Simulation summary

Au2Y2Zn (P4/mbm) was studied in r2SCAN meta-GGA, where its Y 4d PDOS at EF (states/eV/Y atom) equals 1.17, its Au 5d PDOS at EF (states/eV/Au atom) equals 0.064 and its Zn 3d PDOS at EF (states/eV/Zn atom) equals 0.006.

NaSe6U2 (Immm) was studied in r2SCAN+rVV10, where its U 6d PDOS at EF (states/eV/U atom) equals 0.014, its U 5f PDOS at EF (states/eV/U atom) equals 0.28 and its Se 4p PDOS at EF (states/eV/Se atom) equals 0.081.

OsSiTi (Ima2) was studied in r2SCAN meta-GGA, where its Ti 3d PDOS at EF (states/eV/Ti atom) equals 0.39, its Os 5d PDOS at EF (states/eV/Os atom) equals 0.32 and its Si 3p PDOS at EF (states/eV/Si atom) equals 0.072.

Au4Zn (I4/m) was studied in r2SCAN meta-GGA, where its Au 5d PDOS at EF (states/eV/Au atom) equals 0.077 and its Zn 3d PDOS at EF (states/eV/Zn atom) equals 0.006.